DFT results

α-bismuth oxide / SevenNet-l3i5 (machine-learned potential) / volume of the conventional unit cell: 342.5 Å³ / number of atoms in the cell: 20
orthorhombic BC2O in Pmm2 / SevenNet-l3i5 (machine-learned potential) / volume of the conventional unit cell (4 atoms): 38.35 Å³
rhombohedral AlNbN2 in R-3m / MACE-MPA-0 (machine-learned potential) / volume of the conventional unit cell (hexagonal axes, 12 atoms): 116.9 Å³
Zn3GaAlS6 in R3m / BEEF-vdW / volume of the conventional unit cell (hexagonal axes): 669.5 Å³ / number of atoms in the cell: 33 / volume per atom: 20.29 Å³
Th3In5Po2 in I4/mmm / r2SCAN / volume of the conventional unit cell: 586.2 Å³ / number of formula units Z: 2 / volume per atom: 29.31 Å³
tetragonal MnRu3Al2 in P4/mmm / r2SCAN (remark: not the ground state) / volume of the conventional unit cell (Z = 1): 79.67 Å³
rhombohedral TaNb6Al in R-3m / r2SCAN / volume of the conventional unit cell (hexagonal axes, Z = 3): 426.2 Å³ / volume per atom: 17.76 Å³
trigonal AgPt4Te4 in P-3m1 / r2SCAN+D4 / volume of the conventional unit cell (9 atoms): 200.5 Å³
tetragonal Na2AlH5 in P4/mmm / r2SCAN / volume of the conventional unit cell: 95.40 Å³ / number of atoms in the cell: 8
C8H10KNO6S in P-1 / r2SCAN+rVV10 / volume of the conventional unit cell (54 atoms): 539.5 Å³
rhombohedral tungsten disulfide / r2SCAN+D3(BJ) / volume of the conventional unit cell (hexagonal axes): 161.6 Å³ / number of atoms in the cell: 9 / volume per atom: 17.95 Å³
Hf2Pd3P3 in Pnma / r2SCAN / volume of the conventional unit cell: 518.4 Å³ / number of formula units Z: 4
AgMgPdSn in F-43m / LDA / volume of the conventional unit cell (16 atoms): 270.4 Å³
rhombohedral YbFe2O4 in R-3m / r2SCAN+rVV10 / volume of the conventional unit cell (hexagonal axes, Z = 3): 253.3 Å³
monoclinic Cd3HgS3Se in Cm / PBEsol / volume of the conventional unit cell: 411.0 Å³ / number of formula units Z: 2
rhombohedral In4Ga3As6Sb in R3m / PBEsol / volume of the conventional unit cell (hexagonal axes): 1121 Å³ / number of atoms in the cell: 42
orthorhombic MgRuCuZn in Pmmm / r2SCAN / volume of the conventional unit cell (4 atoms): 54.76 Å³
orthorhombic Tl2Pt3Se4 in Fmmm / r2SCAN+rVV10 / volume of the conventional unit cell: 872.3 Å³ / number of formula units Z: 4 / volume per atom: 24.23 Å³
orthorhombic ordered Na0.5Li0.5FeF3 in Amm2 / PBEsol / volume of the conventional unit cell (20 atoms): 213.3 Å³
monoclinic Cu2HgRuSe4 in P2/m / r2SCAN+rVV10 / volume of the conventional unit cell (72 atoms): 1405 Å³ / volume per atom: 19.51 Å³
monoclinic Mg2NiO3 in C2/m / r2SCAN+U / volume of the conventional unit cell: 221.5 Å³ / number of atoms in the cell: 24 / volume per atom: 9.230 Å³
orthorhombic La2Pt8As in Amm2 / r2SCAN / volume of the conventional unit cell (22 atoms): 418.9 Å³ / volume per atom: 19.04 Å³
cubic IrAl2 in Fm-3m / AM05+SOC / volume of the conventional unit cell: 199.4 Å³ / number of atoms in the cell: 12 / volume per atom: 16.62 Å³
trigonal Cs2HfF6 (cesium hexafluorohafnate) in P-3m1 / HSE06+D3 / volume of the conventional unit cell (Z = 1): 173.7 Å³ / volume per atom: 19.30 Å³
PbSnO2Se in I4mm / PBEsol / volume of the conventional unit cell (10 atoms): 175.0 Å³
InGaAsSb in Pmm2 / PBEsol / volume of the conventional unit cell: 113.6 Å³ / number of atoms in the cell: 4 / volume per atom: 28.40 Å³
Ti4AsInN2 in P-6m2 / optB88-vdW / volume of the conventional unit cell (Z = 1): 110.3 Å³
tetragonal HfTiMoN3 in I4mm / PBEsol / volume of the conventional unit cell: 123.7 Å³ / number of atoms in the cell: 12
L12 Cu3Al / revTPSS / volume of the conventional unit cell (Z = 1): 47.76 Å³ / volume per atom: 11.94 Å³
tetragonal ZnGa2ZrN4 in I-42m / r2SCAN / volume of the conventional unit cell (Z = 2): 199.5 Å³ / volume per atom: 12.47 Å³
AuSn in Fddd / MS1 / volume of the conventional unit cell: 697.4 Å³ / number of formula units Z: 16 / volume per atom: 21.80 Å³
cubic NbMnNiAl in F-43m / PBEsol / volume of the conventional unit cell: 207.7 Å³ / number of atoms in the cell: 16